| crystal | space group | functional | result |
|---|---|---|---|
| Hf5Co | P4/mmm | r2SCAN+rVV10 | unit cell volume (6 atoms) 118.0 Å³ |
| Al4SiC4 | P63mc | DFT-r2SCAN | unit cell volume 201.8 Å³; number of atoms in the cell 18; volume per atom 11.21 Å³ |